Simulation summary

InAu₂Sc (111) surface [Fm3̄m], a half layer of In termination above Au; r2SCAN meta-GGA; vertical relaxation of surface indium (negative towards the centre of the slab) -0.22 Å
Ru₆WSc₅ (100) surface [Cmmm], Ru6WSc5 termination above Ru6WSc5; r2SCAN meta-GGA; vertical relaxation of surface tungsten (negative towards the centre of the slab) -0.24 Å; vertical relaxation of surface ruthenium (negative towards the centre of the slab) -0.10 Å
CrAlF₆ (0001) surface [R3̄], a half layer of Cr termination above 3 F; r²SCAN+U; vertical relaxation of surface chromium (negative towards the centre of the slab) -2.06 Å
Sc₂AsS (0001) surface [R3̄m], a half layer of S termination above Sc; r2SCAN meta-GGA; vertical relaxation of surface sulfur (negative towards the centre of the slab) -0.12 Å
FeSiB [C2/m], (11-1) surface, ending in Si over B; r2SCAN meta-GGA; vertical relaxation of surface silicon (negative towards the centre of the slab) 0.00 Å
Ti₂SrO₅ (010) surface [Cmcm], 2 O termination above Sr; r2SCAN meta-GGA; vertical relaxation of surface oxygen (negative towards the centre of the slab) 0.13 Å
Zr₂CO (0001) surface [R3̄m], a half layer of O termination above Zr; r2SCAN meta-GGA; vertical relaxation of surface oxygen (negative towards the centre of the slab) -0.32 Å
C₁₂H₁₂HoNaO₁₂ (021) surface [C222₁], HO (out of CHO₂) termination above O, a half layer of O, CO (out of CHO₂) and C₂H₂; r²SCAN+rVV10; vertical relaxation of surface hydrogen (negative towards the centre of the slab) 0.54 Å; vertical relaxation of surface oxygen (negative towards the centre of the slab) 0.09 Å
anti-Ruddlesden-Popper Ca₄Sb₂O (101) surface, a half layer of CaO termination above Ca; r²SCAN+rVV10; vertical relaxation of surface calcium (negative towards the centre of the slab) -0.03 Å; vertical relaxation of surface oxygen (negative towards the centre of the slab) -0.21 Å
Mg3Nb2O8 [Cmce], (010) surface, ending in half a plane of MgO2 over 2 O; r2SCAN meta-GGA; vertical relaxation of surface magnesium (negative towards the centre of the slab) -0.28 Å
InAsSe (001) surface [Pnma], Se termination above In; r²SCAN+rVV10; vertical relaxation of surface selenium (negative towards the centre of the slab) 0.01 Å
In₂Ba₃O₅F₂ (105) surface [I4/mmm], a half layer of BaIn₂O₂ termination above Ba; r2SCAN meta-GGA; vertical relaxation of surface indium (negative towards the centre of the slab) -0.12 Å; vertical relaxation of surface barium (negative towards the centre of the slab) -0.46 Å; vertical relaxation of surface oxygen (negative towards the centre of the slab) 0.22 Å
TiYGe (100) surface [P4/nmm], TiYGe termination above TiYGe; r2SCAN meta-GGA; vertical relaxation of surface yttrium (negative towards the centre of the slab) -0.02 Å; vertical relaxation of surface titanium (negative towards the centre of the slab) -0.12 Å; vertical relaxation of surface germanium (negative towards the centre of the slab) -0.13 Å
B2 MgSc (111) surface [Pm3̄m], a half layer of Sc termination above Mg; r2SCAN meta-GGA; vertical relaxation of surface scandium (negative towards the centre of the slab) -0.30 Å
PrAl3(BO3)4 [C2/c], (11-1) surface, ending in O over 2 O; r2SCAN meta-GGA; vertical relaxation of surface oxygen (negative towards the centre of the slab) -0.03 Å
PdNbZr₂ (101) surface [P4/mmm], a half layer of Nb termination above Zr; r2SCAN meta-GGA; vertical relaxation of surface niobium (negative towards the centre of the slab) -0.33 Å
Al₇Ba₂Si (112) surface [P4̄m2], 2 Al termination above Ba₂Al₃Si; r2SCAN meta-GGA; vertical relaxation of surface aluminum (negative towards the centre of the slab) -0.16 Å
C₂₀H₁₂FeN₈Pd (110) surface [P1̄], N (out of C₂HN) termination above H, H, C₂H (out of C₂HN) and C; r²SCAN+rVV10; vertical relaxation of surface nitrogen (negative towards the centre of the slab) -0.61 Å
Zn₄La (101) surface [Cmcm], Zn termination above LaZn₂; r2SCAN meta-GGA; vertical relaxation of surface zinc (negative towards the centre of the slab) -0.10 Å
FeGa2S4 [P-3m1], (0001) surface, ending in S over Ga; r²SCAN+rVV10; vertical relaxation of surface sulfur (negative towards the centre of the slab) 0.00 Å
PtFeSbO₆ (0001) surface [P3̄1c], a half layer of Fe termination above 3 O; r²SCAN+U; vertical relaxation of surface iron (negative towards the centre of the slab) -1.51 Å
Sc6Zr2O [C2/m], (001) surface, ending in half a plane of O over 2 Sc; r2SCAN meta-GGA; vertical relaxation of surface oxygen (negative towards the centre of the slab) -0.30 Å
Ni₇Zr₂ (001) surface [C2/m], 2 Ni termination above Zr; r2SCAN meta-GGA; vertical relaxation of surface nickel (negative towards the centre of the slab) -0.06 Å
V3Co20B6 [Fm-3m], (111) surface, ending in 3 Co over 3 Co and 3 B; r2SCAN meta-GGA; vertical relaxation of surface cobalt (negative towards the centre of the slab) -0.07 Å
CoMo₃B₃ (100) surface [Cmcm], CoMo3B3 termination above CoMo3B3; r2SCAN meta-GGA; vertical relaxation of surface cobalt (negative towards the centre of the slab) -0.07 Å; vertical relaxation of surface molybdenum (negative towards the centre of the slab) -0.11 Å; vertical relaxation of surface boron (negative towards the centre of the slab) -0.10 Å
manganese aluminum germanide (210) surface [Pnma], MnAlGe termination above MnAlGe; r2SCAN meta-GGA; vertical relaxation of surface manganese (negative towards the centre of the slab) -0.07 Å; vertical relaxation of surface aluminum (negative towards the centre of the slab) 0.01 Å
NaFe(SO₄)F·2H₂O (100) surface [P2₁/m], 2 H termination above Na; r²SCAN+U; vertical relaxation of surface hydrogen (negative towards the centre of the slab) -0.80 Å
FeK₃O₃ (001) surface [C2/m], a half layer of K termination above K; r²SCAN+U (remark: The ionisation energy lies outside the usual range, so it may be wrong); vertical relaxation of surface potassium (negative towards the centre of the slab) -0.40 Å
FeCuY₂O₆ (113̄) surface [P2₁/c], O termination above 3 O; r²SCAN+U; vertical relaxation of surface oxygen (negative towards the centre of the slab) -0.21 Å
wurtz-stannite copper zinc silicon sulfide (230) surface, a half layer of Cu₂ZnSiS₄ termination above Cu₂ZnSiS₄; r2SCAN meta-GGA; vertical relaxation of surface zinc (negative towards the centre of the slab) -0.57 Å; vertical relaxation of surface copper (negative towards the centre of the slab) -0.55 Å; vertical relaxation of surface silicon (negative towards the centre of the slab) -0.74 Å
Co3Ni4 [I4/mmm], (107) surface, ending in Co3Ni4 over Co3Ni4; r2SCAN meta-GGA; vertical relaxation of surface nickel (negative towards the centre of the slab) -0.03 Å; vertical relaxation of surface cobalt (negative towards the centre of the slab) -0.05 Å
AlPdPt₂ (111) surface [Fmmm], Pd termination above PtAl; r2SCAN meta-GGA; vertical relaxation of surface palladium (negative towards the centre of the slab) -0.04 Å